Calculated properties

[DFT (r2SCAN)] orthorhombic Ti2AlO5(011) slab (Cmcm): workfunction = 3.47 eV
[r²SCAN+rVV10] orthorhombic ScCa2O3(103) slab (Immm): workfunction = 3.24 eV